RbLiCrO4 in #173
functional: r²SCAN shifted to the HSE06 gap
refractive index extrapolated to infinite wavelength: 1.82
ε_inf: 3.32
n at 589 nm: 1.88
long-wavelength Δn: 0.000
Δn at 589 nm: 0.004
Abbe number: 19